First-principles data

Q: What does r²SCAN shifted to the HSE06 gap give for monoclinic Na2PbMgO4 (No. 10)?
A: The refractive index extrapolated to infinite wavelength is 1.92, the optical dielectric constant is 3.70, the n(589 nm) is 2.00, the zero-frequency electronic birefringence Δn(0) is 0.154, the refractive-index anisotropy at 589 nm is 0.177 and the Abbe number is 14.

Q: What does r²SCAN+rVV10 shifted to the HSE06 gap give for monoclinic Rb2BiNpTe4 (No. 10)?
A: The refractive index extrapolated to infinite wavelength is 2.75, the optical dielectric constant is 7.55, the n(589 nm) is 3.23, the zero-frequency electronic birefringence Δn(0) is 0.274, the refractive-index anisotropy at 589 nm is 0.627 and the optical absorption edge at 1 μm⁻¹ (direct transitions only) is 2.03 eV.

Task: estimate the r²SCAN+rVV10 shifted to the HSE06 gap result for triclinic C20H13ClS (No. 2).
Answer: refractive index extrapolated to infinite wavelength 1.98, optical dielectric constant 3.91, n(589 nm) 2.15, zero-frequency electronic birefringence Δn(0) 0.324, refractive-index anisotropy at 589 nm 0.432 and optical absorption edge at 1 μm⁻¹ (direct transitions only) 2.45 eV

Q: What does r²SCAN shifted to the HSE06 gap give for orthorhombic TbY3V4O16 (No. 21)?
A: The refractive index extrapolated to infinite wavelength is 2.03, the optical dielectric constant is 4.10, the n(589 nm) is 2.08, the zero-frequency electronic birefringence Δn(0) is 0.168, the refractive-index anisotropy at 589 nm is 0.182 and the Abbe number is 28.